First-principles data

We ran r2SCAN+U on Sr16Cu7FeO28 [P1] and found that its ρ is 5.39 g/cm3 and its formation energy ΔEcp relative to the most competing phases is 7 meV per atom.